crystal & space group & method & remark & result \\
\hline
NbVPt8 & Cmmm & DFT (LDA) & doubtful: it includes the strain energy of another functional's geometry & ΔH$_{f}$ -0.32 eV/atom \\
GdOs$_{2}$B$_{2}$ & Fddd & DFT-r2SCAN & - & m(Gd) 7.00 μB; m(Os) -0.05 μB \\